First-principles data

r²SCAN predicts that YAuIn2 (Cmcm) has a real part of the dielectric function at 633 nm of -0.57 and an ε″(633 nm) of 28.
r²SCAN gives SSe₂SiY₄ (P2/m, monoclinic) a real part of the dielectric function at 633 nm of 3.7 and an ε″(633 nm) of 5.8.
r²SCAN gives TaNb2O6 (P42/mnm) a real part of the dielectric function at 633 nm of 0.39 and an ε″(633 nm) of 9.6.
r²SCAN gives Ge₃Nb₃Sc₂ (Amm2, orthorhombic) a real part of the dielectric function at 633 nm of 4.4 and an ε″(633 nm) of 21.
r²SCAN gives Mg3Zn2In2 (C2/m) a real part of the dielectric function at 633 nm of -22 and an ε″(633 nm) of 28.
r²SCAN gives B₂Ca₂Rh₅Zn (P4/mbm, tetragonal) a real part of the dielectric function at 633 nm of -1.7 and an ε″(633 nm) of 15.
r²SCAN predicts that HfTiZn (P4/mmm, tetragonal) has a real part of the dielectric function at 633 nm of 8.6 and an ε″(633 nm) of 27.
r²SCAN+rVV10 gives Ag2CuSbSe4 (I-42m) a real part of the dielectric function at 633 nm of 6.0 and an ε″(633 nm) of 3.8.